At the DFT (r2SCAN) level, trigonal Li2CaN (P3m1) shows a cell volume per atom of 17.9 Å³/atom.
At the r2SCAN+U level, K2Co(SeO4)2·6H2O Tutton's salt shows a cell volume per atom of 11.1 Å³/atom.
At the DFT (r2SCAN) level, Mn5B2 (C2/c) (+1% uniaxial strain along [010]) shows a cell volume per atom of 11.3 Å³/atom.
At the DFT (r2SCAN) level, C11b FeAl2 shows a cell volume per atom of 12.7 Å³/atom.
At the DFT (r2SCAN) level, orthorhombic Hf2Ir5Pt (Pbam) shows a cell volume per atom of 15.4 Å³/atom.
According to MACE-MPA-0 (machine-learned potential), ZrMoNiSi3 (Amm2) has a cell volume per atom of 14.9 Å³/atom.
At the r2SCAN+U+rVV10 level, orthorhombic Na2LiCuBr5 (Cmc21) shows a cell volume per atom of 24.3 Å³/atom.
At the DFT (r2SCAN) level, Heusler Cu2HfAl (Fm-3m) shows a cell volume per atom of 14.6 Å³/atom.
According to r2SCAN+rVV10, orthorhombic C10H14N4O4S (Fdd2) has a cell volume per atom of 9.4 Å³/atom.
At the r2SCAN+rVV10 level, triclinic C24H40N2O12 (P-1) shows a cell volume per atom of 8.3 Å³/atom.
According to rev-vdW-DF2, hexagonal NbMoSeTe3 (P-6m2) has a cell volume per atom of 24.6 Å³/atom.
According to SevenNet-0 (machine-learned potential), rhombohedral Cu3SbTeS3 (R3m) has a cell volume per atom of 21.9 Å³/atom.